| compound | symmetry | theory | result |
|---|---|---|---|
| Lu2(CN2)Br4 | C2/m | r²SCAN+D4 | minimum optical phonon frequency at q = 0 51 cm⁻¹; highest Γ-point phonon frequency including LO–TO splitting 2076 cm⁻¹ |
| Mn₃O₂F₂ | P4̄m2, No. 115 | r²SCAN+U | largest atomic magnetic moment 4.05 μ_B; magnetisation μ_0M 0.00 T; ferromagnetic stabilization energy relative to the lowest competing magnetic order -120.7 meV per magnetic atom |